At the DFT (PBE) level, the (100) surface of rock-salt YS (Fm-3m) shows a work function of 2.42 eV. According to DFT (r2SCAN), PmAlSi (I41md) has a density of 5.20 g/cm³, an energy above competing phases of -90 meV/atom and a states at Fermi level of 0.06 per eV per atom. According to r2SCAN+rVV10, InScOBr₂ (Cmcm) has a magnetic moment of 0.00 μB per atom. According to DFT (LDA), the (112̄0) surface plane of AgCuBr₂ (silver copper bromide) (P3m1) (slab thickness = 8.3 Å) has a surface ionization energy of 5.40 eV. At the hybrid DFT (HSE06) level, LiI3·2H2O (P1) shows a calculated least direct gap of 2.67 eV. At the revPBE level, SrMg2As2 (P-3m1) (on the lattice of SrMg2Sb2) shows a calculated smallest direct gap of 0.892 eV. According to DFT (PBEsol), KAg₃Cl₄ (potassium silver chloride) (Pm3̄m) (remark: doubtful) has a static dielectric constant of 21.8. At the VASP (PBEsol with hybrid band edges) level, WS₂ incorporating 40% MoS₂ and 10^20.55 niobium atoms per cm³, grown at 1100 °C with anion share 0.85 under a hydrogen pressure of 10^−2 bar and subsequently heat-treated at 500 °C (remark: hydrogen from H2 or its compound with the anion, whichever gives it the lower chemical potential; in holes, at the solubility limit) shows a log10 of the doping limit per cm³ of 20.53. According to PET-OMAD-S (machine-learned potential), Zn₄Li₄PN₃ (P4̄3m) has a transverse speed of sound in a polycrystal of 3.861 km/s and an elastic Debye temperature of 573.4 K. According to DFT (r2SCAN), Lu₂MgSe₄ (lutetium magnesium selenide) (Cmmm) has a formation energy of -1.82 eV per atom. At the HSE06@PBE level, cubic Na3SbSe4 (I-43m) shows a calculated band gap of 1.99 eV. At the HSE06@PBE level, gallium antimonate (P3₁21) shows a calculated smallest direct gap of 3.916 eV. According to r2SCAN+rVV10, CsCuO (cesium copper oxide) (Cmcm) has a lowest optical vibration at Γ of 44 cm⁻¹, a highest vibration at Γ, with the longitudinal shift of 657 cm⁻¹, a lowest polar vibration of 44 cm⁻¹ and a static birefringence of 1.44. According to DFT (PBEsol), Cs₃CoS₃ (cesium cobalt sulfide) (C2/m) has a largest atomic moment of 1.87 μB, a magnetisation of 0.00 T, a size of the spin polarisation at Fermi level of 0.0 % and a lead of parallel spins over the best other order of -41 meV per magnetic atom. According to DFT (r2SCAN), the La-Pb-Bi compound La₆PbBi (Fm3̄m) has a density of 7.91 g/cm³, a cohesive energy of 4.14 eV/atom and a states at Fermi level of 1.314 per eV per atom. At the DFT (r2SCAN) level, thallium(I) hexafluoroantimonate (C2) shows a density of 4.51 g/cm³, an energy above competing phases of 29 meV/atom and a cohesive energy of 3.68 eV/atom.